Simulation summary

formula & symmetry & method & result \\
\hline
Ti3Ag & P63/mmc & GGA-PBEsol & cell volume V (8 atoms) 132.3 Å³ \\
Ga5AlSb6 (gallium aluminum antimonide) & C222 & PET-OMat-S (machine-learned potential) & cell volume V 721.4 Å³; number of atoms in the cell 24 \\
Sr-Ag-Ga compound SrAg2Ga6 & Immm & r²SCAN & volume of the conventional unit cell 371.3 Å³; number of atoms in the cell 18; volume per atom 20.63 Å³ \\
Au4Al & I4/m & GGA-PBE & cell volume (Z = 2) 174.0 Å³; volume per atom 17.40 Å³ \\
Al2TaNbSe8 (aluminum tantalum niobium selenide) & Immm & r²SCAN & cell volume V 558.6 Å³; number of atoms in the cell 24 \\
YScAl2N4 (yttrium scandium aluminum nitride) & P4mm & HSE & conventional cell volume 87.67 Å³; number of formula units Z 1 \\
In3Ag2Co2Sb3 & P3m1 & HSE12s & volume of the unit cell 213.7 Å³; number of atoms in the cell 10 \\
TiS2 (titanium disulfide) & P42/nmc & rVV10 & unit cell volume (6 atoms) 147.0 Å³ \\
Ta5VN6 & Cm & r²SCAN & conventional cell volume (Z = 2) 264.8 Å³; volume per atom 11.04 Å³ \\
Ba5Cl2Br8 & P4/n & r²SCAN & unit cell volume 1066 Å³; number of formula units Z 2 \\
Hf-Fe-Ir compound Hf3FeIr2 & P4/mmm & GGA-PBEsol & unit cell volume (6 atoms) 98.45 Å³; volume per atom 16.41 Å³ \\
Na2O (sodium oxide) & Pn-3m & r²SCAN & cell volume V 124.1 Å³; number of formula units Z 2 \\
GdCuCd7Zn7Te8Se8 & Cm & r2SCAN+rVV10 & unit-cell volume 1784 Å³; number of atoms in the cell 64 \\
BiRuO3 (bismuth ruthenium oxide) & R3m & GGA-PBE & unit cell volume (hexagonal axes) 201.6 Å³; number of formula units Z 3 \\
La2Cs2SSe3 & P3m1 & HSE & unit cell volume 282.1 Å³; number of formula units Z 1 \\
LaBeB (lanthanum beryllium boride) & P63/mmc & r²SCAN & unit cell volume (6 atoms) 98.88 Å³; volume per atom 16.48 Å³ \\
rhombohedral sulfur & - & rVV10 & cell volume V (hexagonal axes) 418.7 Å³; number of atoms in the cell 18 \\
DyCoSi & Pnma & r²SCAN & cell volume 198.8 Å³; number of atoms in the cell 12 \\
Cs2BaSrBr6 (cesium barium strontium bromide) & P21/c & r²SCAN & unit cell volume 867.2 Å³; number of formula units Z 2 \\
β-zirconium nitride chloride & - & SevenNet-l3i5+D3(BJ) (machine-learned potential) & unit cell volume (hexagonal axes) 312.9 Å³; number of formula units Z 6 \\
Co-Ni-Cu compound CoNi3Cu2 & P-3m1 & PET-OMat-S (machine-learned potential) & unit cell volume 133.3 Å³; number of atoms in the cell 12 \\
La2CaBaO2F6 & R3m & r²SCAN & unit cell volume (hexagonal axes) 583.9 Å³; number of formula units Z 3; volume per atom 16.22 Å³ \\
La6WO12 (lanthanum tungsten oxide) & R-3 & PET-OMat-S (machine-learned potential) & unit-cell volume (hexagonal axes) 927.3 Å³; number of atoms in the cell 57 \\
ZnB2S4 & I-4 & r2SCANh & volume of the unit cell (Z = 2) 219.1 Å³; volume per atom 15.65 Å³ \\
InCrS3 (indium chromium sulfide) & Cmc21 & rVV10 & cell volume V (20 atoms) 422.3 Å³ \\
cubic GeTe & Fm-3m & rev-vdW-DF2 & volume of the unit cell 224.1 Å³; number of formula units Z 4 \\
KCu2S2 (potassium copper sulfide) & I4/mmm & r2SCAN+rVV10 & volume of the unit cell (Z = 2) 186.8 Å³ \\
Co-Cu compound CoCu7 & P-6m2 & EAM (force field) & unit cell volume 105.1 Å³; number of atoms in the cell 8 \\
Cr4SnS8 (chromium tin sulfide) & F-43m & r²SCAN & unit-cell volume 1022 Å³; number of formula units Z 4 \\
trirutile zinc tantalate & - & HSE & volume of the conventional unit cell 206.8 Å³; number of formula units Z 2; volume per atom 11.49 Å³ \\
Ti-V-Ru compound TiV2Ru & F-43m & mBEEF & volume of the unit cell 219.5 Å³; number of formula units Z 4 \\
AlPb2NbO6 & Pmm2 & MACE-MPA-0 (machine-learned potential) & conventional cell volume 130.1 Å³; number of formula units Z 1 \\